Ta$_3$TiC$_4$ (Pmmm, orthorhombic); DFT (PBEsol); unit cell volume (Z = 1): 85.63 Å³; volume per atom: 10.70 Å³
LiFePtO$_4$ (Imma, orthorhombic); r2SCAN+U; volume of the unit cell (28 atoms): 308.8 Å³; volume per atom: 11.03 Å³
Mg$_2$Os$_2$P (P4/mbm, tetragonal); PET-OMat-S (machine-learned potential); unit cell volume: 163.9 Å³; number of formula units Z: 2
Sn8O5(PO4)2 (C2/m); DFT (r2SCAN); volume of the conventional unit cell (92 atoms): 1503 Å³
CsRb$_3$Cd$_2$Pb$_2$ (Pm, monoclinic); hybrid DFT (HSE06); unit cell volume: 363.0 Å³; number of formula units Z: 1
UPtAl (P-62m, hexagonal); MACE-MPA-0 (machine-learned potential); unit-cell volume: 175.6 Å³; number of formula units Z: 3
Mg4SnC2Sb (P-6m2); DFT (PBEsol); unit cell volume: 142.4 Å³; number of formula units Z: 1
RbGaPH (P3m1, trigonal); hybrid DFT (HSE06); unit cell volume: 86.26 Å³; number of formula units Z: 1
Ba$_2$SrF$_6$ (Fm-3m, cubic); r2SCAN+U; unit cell volume: 630.0 Å³; number of formula units Z: 4; volume per atom: 17.50 Å³
Hg2ZnSe2I2 (C2); DFT (r2SCAN); unit-cell volume: 465.4 Å³; number of atoms in the cell: 14; volume per atom: 33.24 Å³
SbS$_2$ (P2$_1$, monoclinic); r2SCAN+D3(BJ); unit cell volume: 575.7 Å³; number of formula units Z: 8
Y$_3$As$_2$Bi (P-3m1, trigonal); hybrid DFT (HSE06); unit cell volume (6 atoms): 159.7 Å³; volume per atom: 26.61 Å³
ScGaO$_3$ (C2/m, monoclinic); PBE0; unit cell volume (Z = 4): 235.6 Å³
SnPbCd$_2$SeTe$_3$ (Pm, monoclinic); MS0; unit cell volume: 271.5 Å³; number of atoms in the cell: 8; volume per atom: 33.94 Å³
NaAgGa$_2$Br$_8$ (Amm2, orthorhombic); MACE-MPA-0+D3(BJ) (machine-learned potential); unit cell volume: 813.4 Å³; number of formula units Z: 2
CaSn4Te5 (R-3m); optB86b-vdW; cell volume V (hexagonal axes, 30 atoms): 969.3 Å³; volume per atom: 32.31 Å³